| Compound | Space group | Method | Result |
|---|---|---|---|
| L12 Pt3Al | - | DFT (LDA) | conventional cell volume 57.21 Å³; number of atoms in the cell 4 |
| hexagonal zinc sulfide | - | DFT-PBE | conventional cell volume (Z = 2) 81.29 Å³ |
| La2Pt15Ag2 | R-3m | DFT-r2SCAN | conventional cell volume (hexagonal axes) 1006 Å³; number of formula units Z 3 |
| Pb2FeNbO6 | I4mm, #107 | r2SCAN+U | conventional cell volume 270.4 Å³; number of atoms in the cell 20 |
| Zn2CoSn | P63/mmc | DFT-PBEsol | conventional cell volume (8 atoms) 122.8 Å³ |
| Cs8SnSb4 | Fd-3m, #227 | DFT-r2SCAN | conventional cell volume 5532 Å³; number of formula units Z 8; volume per atom 53.19 Å³ |
| Hg3S2Te | I-4m2 | PET-OMAD-S (machine-learned potential) | conventional cell volume (12 atoms) 338.8 Å³; volume per atom 28.24 Å³ |
| Si7Ge | P-43m, #215 | DFT-PBEsol | conventional cell volume 162.8 Å³; number of formula units Z 1 |
| EuHfO3 | Imma, #74 | DFT-r2SCAN | conventional cell volume 271.2 Å³; number of atoms in the cell 20; volume per atom 13.56 Å³ |
| InGa2BAs3P | Cm, #8 | MS1 | conventional cell volume (16 atoms) 338.5 Å³ |
| InGa3AsSb3 | Amm2, #38 | DFT-PBEsol | conventional cell volume 455.8 Å³; number of formula units Z 2 |
| Fe2Ni3 | I4/mmm | DFT-PBE | conventional cell volume 112.0 Å³; number of atoms in the cell 10 |